DFT results

| Formula | Space group | System | Theory | Result |
|---|---|---|---|---|
| lithium tetraborate | No. 110 | - | r2SCAN+rVV10 | bulk modulus K 45 GPa |
| NbCo3Ge2 | No. 123 | - | PBEsol+SOC | magnetization M 0.19 μB per atom |
| Sc2GeS4 | No. 12 | - | r2SCAN | orientationally averaged effective hole mass (harmonic average) 0.830 m0 |
| Y3InN | Pm-3m | +2.25% biaxial strain in the (001) plane, other dimensions held | PET-OMat-S (machine-learned potential) | elastic strain energy 14.19 meV per atom; mean in-plane stress σ∥ (positive = tensile) 4.254 GPa |